Computed values

crystal & space group & functional & result \\
\hline
fcc Kr & Fm-3m & r²SCAN+rVV10 & unit cell volume (4 atoms) 173.4 Å³ \\
PbBi2Se4 & Pnma & r²SCAN+rVV10 & unit cell volume (28 atoms) 799.1 Å³ \\
C1 Ge9 Sn2 & P3m1, No. 156 & N12 & unit cell volume 275.4 Å³; number of atoms in the cell 12 \\
Mg1 O8 Sc4 Zn1 & F4̄3m, No. 216 & rigid-ion Morse (force field) & unit cell volume 667.9 Å³; number of formula units Z 4; volume per atom 11.93 Å³ \\
Ag2MgGeS4 & Pc & HSE06 & unit cell volume 362.6 Å³; number of formula units Z 2 \\
Fe15 Mn2 Sc2 & R3̄m, No. 166 & r2SCAN & unit cell volume (hexagonal axes, Z = 3) 766.6 Å³ \\
Ag1 Ga1 Li2 & F4̄3m, No. 216 & r2SCAN & unit cell volume 243.2 Å³; number of formula units Z 4; volume per atom 15.20 Å³ \\
Ba2 Sc1 Sr1 & P4mm, No. 99 & LDA & unit cell volume 167.8 Å³; number of atoms in the cell 4 \\
Hf4 In1 S7 & R3̄m, No. 166 & r²SCAN+rVV10 & unit cell volume (hexagonal axes) 780.5 Å³; number of formula units Z 3 \\
TlSn2Cl5 & I4/mcm & r²SCAN+rVV10 & unit cell volume 868.5 Å³; number of formula units Z 4; volume per atom 27.14 Å³ \\
I1 P1 Ta1 & P6̄m2, No. 187 & r²SCAN+D3(BJ) & unit cell volume (12 atoms) 278.4 Å³ \\
Hf3Si5C8 & P3m1 & PET-MAD-S 1.6 (machine-learned potential) & unit cell volume (16 atoms) 198.3 Å³ \\
Ag1 As4 Pt3 Sr2 & P4̄m2, No. 115 & r2SCAN & unit cell volume 204.4 Å³; number of formula units Z 1 \\
Au3 O3 Y1 & C2, No. 5 & r2SCAN & unit cell volume (Z = 20) 2086 Å³; volume per atom 14.90 Å³ \\
InGaO2 & P-6m2 & PBE+D3(BJ) & unit cell volume 121.7 Å³; number of formula units Z 2 \\
Al5 As1 N3 P1 & Imm2, No. 44 & r2SCAN & unit cell volume 280.8 Å³; number of formula units Z 2 \\
H6 Sr2 Zn1 & Fm3̄m, No. 225 & r2SCAN & unit cell volume 423.4 Å³; number of atoms in the cell 36 \\
Ce3 Np1 S8 Tl4 & R3̄m, No. 166 & r²SCAN+rVV10 & unit cell volume (hexagonal axes) 1338 Å³; number of formula units Z 3 \\
Cs2 Cu1 F6 Pd1 & Fm3̄m, No. 225 & LDA & unit cell volume (Z = 4) 576.4 Å³ \\
Li2Sn2S3 & C2/m & r2SCAN & unit cell volume 686.0 Å³; number of atoms in the cell 28 \\
Al1 Co1 Li1 V1 & F4̄3m, No. 216 & PET-OMat-S (machine-learned potential) & unit cell volume 192.1 Å³; number of formula units Z 4; volume per atom 12.01 Å³ \\
rock-salt InAs & Fm-3m & GFN1-xTB (tight binding) & unit cell volume 155.9 Å³; number of atoms in the cell 8; volume per atom 19.49 Å³ \\
Br1 Cl1 F1 H3 Si1 & Pnma, No. 62 & r²SCAN+D3(BJ) & unit cell volume (28 atoms) 509.1 Å³ \\
N8 Nb1 Zr6 & Cmmm, No. 65 & r2SCAN & unit cell volume 372.9 Å³; number of atoms in the cell 30; volume per atom 12.43 Å³ \\